- Cr2OSe (space group P21/m): HSE06 calculated band gap 1.81 eV
- rhombohedral BaO₃Ti, +0.8% biaxial strain in the (0001) plane: r2SCAN+rVV10 calculated band gap 2.80 eV [lab value: unstrained BaO3Ti (perovskite, P4mm): band gap 3.3 eV (approximate)]
- O₇ScVW (space group P2₁/c): r2SCAN+rVV10 calculated band gap 2.82 eV
- Hf₃Pd₄ (space group R3̄): r2SCAN calculated band gap 0.00 eV
- AsHgP (space group R3m): r2SCAN+rVV10 calculated band gap 0.58 eV
- HgLi₄S₃ (space group Cc): HSEsol calculated band gap 2.99 eV
- BrSSb (space group Pnma), on the r2SCAN+rVV10 structure: an optimally tuned hybrid with spin-orbit coupling calculated band gap 2.44 eV [lab value: optical gap 2.2 eV (approximate, light absorption)]
- Ga2SiS (space group I-42d): HSE06 calculated band gap 2.11 eV
- Co₃Ga₂Mn₃ (space group Pmmm): r2SCAN calculated band gap 0.00 eV
- CuGa₃Te₅ (space group P2₁3): r2SCAN+rVV10 calculated band gap 1.11 eV
- GeMgO₆Sc₂ (space group R3): DSH calculated band gap 7.41 eV
- Cu₂GeMgSe₄ (space group I4̄2m): HSE06 calculated band gap 1.22 eV